First-principles data

r²SCANh, of the electrons alone, at long wavelengths predicts that BiLaO3 (space group R3c) has a Δn of 0.043 and a n of 2.182.
r²SCAN, of the electrons alone, at long wavelengths predicts that tantalum(V) oxybromide (TaOBr3) (space group I4/mmm) has a Δn of 0.039 and a n of 1.811.
r²SCANh, of the electrons alone, at long wavelengths predicts that Nb6CaO16 (space group Amm2) has a Δn of 0.320 and a n of 2.297.
r²SCAN, of the electrons alone, at long wavelengths gives SnAu2BaS4 (space group C222_1) a Δn of 0.404 and a n of 2.619.
HSEsol, of the electrons alone, at long wavelengths predicts that GaAlSb2 (space group I-42d) has a Δn of 0.003 and a n of 3.399.
r²SCANh, of the electrons alone, at long wavelengths gives copper aluminum telluride (CuAlTe2) (space group I-42d) a Δn of 0.008 and a n of 2.798. As measured, it has a refractive index of 3.3 (chalcopyrite).
r²SCANh, of the electrons alone, at long wavelengths predicts that bismuth trioxide (Bi2O3) (space group C2/m) has a Δn of 0.130 and a n of 2.537. When Bi2O3 (monoclinic, P21/c) is measured, the refractive index is 2.45 (at 589 nm, only one index listed).
r²SCANh, of the electrons alone, at long wavelengths predicts that Ta3GaN6 (space group Cmc2_1) has a Δn of 0.147 and a n of 3.128.
r²SCAN, of the electrons alone, at long wavelengths gives Zr3Lu4O12 (space group P-1) a Δn of 0.054 and a n of 2.070.
r²SCANh, of the electrons alone, at long wavelengths predicts that HgTi2O5 (space group P-1) has a Δn of 0.215 and a n of 2.247.
r²SCAN, of the electrons alone, at long wavelengths predicts that Hf15SrO31 (space group P1) has a Δn of 0.068 and a n of 2.105.
r²SCAN, of the electrons alone, at long wavelengths gives ZnGa3ON3 (space group P1) a Δn of 0.033 and a n of 2.276.
r²SCANh, of the electrons alone, at long wavelengths predicts that Th2N2S (space group P-3m1) has a Δn of 0.008 and a n of 2.591.